Simulation summary

[r²SCAN] cubic Li1 Mn1 Sb1 (F-43m, cubic): mass density = 4.53 g/cm^3, cohesive energy = 2.91 eV per atom
[r²SCAN] tetragonal Co1 K1 P1 (P4/nmm, tetragonal): mass density = 2.90 g/cm^3, decomposition energy ΔE_d (compound minus competing phases) = -10 meV atom⁻¹, cohesive energy = 3.48 eV per atom, total DOS at the Fermi energy = 0.49 per eV per atom
[r2SCAN+rVV10] rhombohedral Br3 Ge1 Na1 (R3c, rhombohedral): mass density = 3.76 g/cm^3, cohesive energy = 2.97 eV per atom
[r2SCAN+rVV10] Cs2BrCl (R-3m): mass density = 3.58 g/cm^3, decomposition energy ΔE_d (compound minus competing phases) = 42 meV atom⁻¹, cohesive energy = 3.25 eV per atom
[r2SCAN+rVV10] trigonal Al1 La1 N2 (P3_121, trigonal): mass density = 5.54 g/cm^3, cohesive energy = 6.04 eV per atom
[r²SCAN] orthorhombic Pd1 Si1 Ti1 (Pnma, orthorhombic): mass density = 6.87 g/cm^3, cohesive energy = 5.35 eV per atom, total DOS at the Fermi energy = 0.13 per eV per atom
[r²SCAN] orthorhombic Al2 Ca1 Ni1 Pt2 (Cmmm, orthorhombic): mass density = 9.06 g/cm^3, decomposition energy ΔE_d (compound minus competing phases) = 36 meV atom⁻¹, cohesive energy = 5.16 eV per atom, total DOS at the Fermi energy = 0.26 per eV per atom
[r²SCAN] monoclinic O4 Th1 Ti1 (P2_1/c, monoclinic): mass density = 7.56 g/cm^3, decomposition energy ΔE_d (compound minus competing phases) = 37 meV atom⁻¹, cohesive energy = 7.39 eV per atom